Simulation summary

BeRbSb (P$\bar{6}$m2, hexagonal) / SCAN / V/N: 29.5 Å³ per atom
Zn$_{17}$AgY (R3m, rhombohedral) / r²SCAN / V/N: 15.4 Å³ per atom
RuTi$_{2}$O$_{6}$ (P4$_{2}$/mnm, tetragonal) / r2SCAN+U / V/N: 10.6 Å³ per atom
YDyRb$_{2}$S$_{4}$ (P2/m, monoclinic) / r2SCAN+rVV10 / V/N: 26.9 Å³ per atom
NbCs$_{2}$SeBr$_{5}$ (I4mm, tetragonal) / r2SCAN+rVV10 / V/N: 33.7 Å³ per atom
RuNi2Pt2Pd (P4/mmm), +1% biaxial strain in the (001) plane / PET-OMat-S (machine-learned potential) / V/N: 13.8 Å³ per atom
ZrPt3Si (Cmcm) / r²SCAN / V/N: 15.9 Å³ per atom
CrInCs$_{2}$I$_{5}$Cl (I4mm, tetragonal) / GGA-PBEsol (remark: not the ground state) / V/N: 38.7 Å³ per atom
Al$_{4}$Fe$_{3}$Mn$_{2}$ (P$\bar{3}$m1, trigonal), at 12 GPa / MACE-MPA-0 (machine-learned potential) / V/N: 11.4 Å³ per atom
AlNaRbCsH$_{6}$ (F$\bar{4}$3m, cubic) / r²SCAN / V/N: 15.1 Å³ per atom
Th5Fe19P12 (C2/m) / r²SCAN / V/N: 14.4 Å³ per atom
AuPdHf$_{6}$ (Pm$\bar{3}$, cubic) / r²SCAN / V/N: 19.9 Å³ per atom